First-principles data

Within r2SCAN shifted to the HSE06 gap, PbPdUO$_6$ (lead palladium uranium oxide) (space group P-31c) is found to have a calculated onset above band gap of 0.05 eV, an onset of direct absorption at 10 per μm of 2.55 eV, a direct absorption at 589 nm of 0.00 per μm and an efficiency of an ideal solar cell 0.5 μm thick by direct absorption of 13.4 %.

BiScSe$_3$ (bismuth scandium selenide) (space group R3m) was studied in r2SCAN+rVV10 shifted to the HSE06 gap, where its calculated onset above band gap equals 0.13 eV, its onset of direct absorption at 10 per μm equals 2.36 eV, its direct absorption at 589 nm equals 4.1 per μm and its efficiency of an ideal solar cell 0.5 μm thick by direct absorption equals 26.1 %.

Cs$_3$RbRu$_2$O$_8$ (cesium rubidium ruthenium oxide) (space group P-3m1) was studied in r2SCAN shifted to the HSE06 gap, where its calculated onset above band gap equals 0.02 eV, its onset of direct absorption at 10 per μm equals 3.59 eV, its direct absorption at 589 nm equals 0.00 per μm and its efficiency of an ideal solar cell 0.5 μm thick by direct absorption equals 5.2 %.

Within r2SCAN+rVV10 shifted to the HSE06 gap, BaAl4Te7 (space group Pmn21) is found to have a calculated onset above band gap of 0.43 eV, an onset of direct absorption at 10 per μm of 3.13 eV, a direct absorption at 589 nm of 0.00 per μm and an efficiency of an ideal solar cell 0.5 μm thick by direct absorption of 10.4 %.